{"formula": "(H3O)(HF)3F", "sg": "P-1", "xc": "r²SCAN+rVV10", "CBM effective mass [m0]": 0.58}
{"formula": "Sr2Ag4Ga3Sn", "sg": "P-4m2", "xc": "r2SCAN", "elastic shear modulus [GPa]": 22.5, "Young's modulus [GPa]": 60.1, "ν": 0.34, "mass per unit volume [g/cm^3]": 6.84, "inverse volume compressibility [GPa]": 59.9, "universal anisotropy": 0.51}
{"formula": "NbNi3", "sg": "R-3m", "xc": "SevenNet-l3i5 (machine-learned potential)", "Voigt–Reuss–Hill shear modulus [GPa]": 43.41, "Young's modulus E in the Hill approximation [GPa]": 121.9, "structural energy difference relative to the I4/mmm form [meV per atom]": 44.10, "Poisson's ratio νH in the Hill approximation": 0.404, "polycrystalline longitudinal sound velocity [km s⁻¹]": 5.465, "polycrystalline shear wave velocity [km s⁻¹]": 2.194}
{"formula": "NaLiPuCl6", "sg": "P-31c", "xc": "r²SCAN+U", "energy above hull (E_hull) [meV per atom]": 0.0, "mass per unit volume [g/cm^3]": 3.46}
{"formula": "Ti4TaN4", "sg": "I4/m", "xc": "r2SCAN", "phonon free energy at 50 K [meV per atom]": 70, "phonon free energy at 100 K [meV per atom]": 69, "phonon free energy at 200 K [meV per atom]": 63, "phonon free energy at 298 K [meV per atom]": 49, "phonon free energy at 600 K [meV per atom]": -29, "phonon free energy at 1000 K [meV per atom]": -187}
{"formula": "Ca2CeMoO6", "sg": "P21/c", "xc": "r²SCAN+U", "CBM effective mass [m0]": 13.00}
{"formula": "K4Mg2SiAs4", "sg": "I-42m", "xc": "r²SCAN+rVV10", "net magnetic moment μ [μB/atom]": 0.0}
{"formula": "LiAgTeBr6", "sg": "R3", "xc": "HSE06+D3", "volume [Å³ per atom]": 30}
{"formula": "Ag2Mo2O7", "sg": "P-1", "case": "N dopant on an O site, site 2i at 0.14 0.75 0.84", "xc": "r²SCAN with HSE06 band edges", "zero-phonon line (ZPL) for electron capture at q = 0 [eV]": 2.03, "dFC (electron capture, initial charge state 0) [eV]": 0.40, "average vibrational quantum for electron capture by a centre of charge 0 [meV]": 59, "classical nonradiative multiphonon (NMP) barrier for electron capture in charge state 0 [eV]": 1.64, "emission maximum assuming radiative electron capture by a center of charge 0 [eV]": 1.63, "PL FWHM (300 K, electron capture, initial charge 0) [eV]": 0.40}
{"formula": "AgC2S2O6F6", "sg": "P-1", "xc": "r²SCAN+rVV10", "hole effective mass at 17° from the normal to the ac plane [m0]": 1.7, "hole mass 17° off the a-axis [m0]": 5.3}
{"formula": "CaYSe2", "sg": "P4/mmm", "xc": "r2SCAN", "phonon-limited resistivity at 300 K along the most conductive direction (r2SCAN, with any spin-orbit correction) [μΩ·cm]": 20.45}
{"formula": "Y6CSe3S2", "sg": "C2/m", "xc": "r2SCAN", "reflectance dip wavelength [nm]": 520, "reflectivity at the dip [%]": 14}
{"formula": "CrMnPd14", "sg": "P4/mmm", "xc": "r²SCAN+SOC", "magnetocrystalline anisotropy constant [MJ/m³]": -0.33, "magnetocrystalline energy [meV per magnetic atom]": -0.25, "magnetization due to electron spin [T]": 0.18}
{"formula": "Ni2CuZn5", "sg": "I4/mmm", "xc": "r2SCAN", "bulk modulus B [GPa]": 142}
{"formula": "InGaAsSb", "sg": "Pmn21", "case": "Pb dopant on a Ga site, 1 in 8", "xc": "PET-MAD-S 1.6 (machine-learned potential)", "energy of substitution [eV]": 1.1}
{"formula": "La3Tl", "sg": "Pm-3m", "xc": "r2SCAN", "single-crystal elastic constant C11 [GPa]": 60.3, "single-crystal elastic constant C12 [GPa]": 24.6, "single-crystal elastic constant C44 [GPa]": 25.4}